Calculated properties

[r2SCAN+U] BeAl2VO6 (Pna21): unit cell volume = 346.0 Å³, number of formula units Z = 4